2H-MoS$_2$ [No. 194], C–N complex (C$_\text{S}$–N$_\text{S}$) by DFT-HSE06 (remark: shallow levels aren't counted) -> most favorable charge state for all E$_F$ from VBM to CBM -1 e
Ge, Al–P complex (Al$_\text{Ge}$–P$_\text{Ge}$) by DFT-HSE06 (remark: shallow levels aren't counted) -> most favorable charge state for all E$_F$ from VBM to CBM 0 e
CuAu-I ordered In$_{0.5}$Ga$_{0.5}$As [No. 115], Be–C complex (Be$_\text{Ga}$–C$_\text{As}$), compositionally ordered alloy by DFT-HSE06 (remark: shallow levels aren't counted) -> most favorable charge state for all E$_F$ from VBM to CBM -2 e
zinc-blende Si$_{0.5}$Ge$_{0.5}$, P–Sn complex (P$_\text{Si}$–Sn$_\text{Ge}$), compositionally ordered alloy by DFT-HSE06 (remark: P_Si–Sn_Ge(+1) can rearrange into a lower defect; shallow levels aren't counted) -> most favorable charge state for all E$_F$ from VBM to CBM 1 e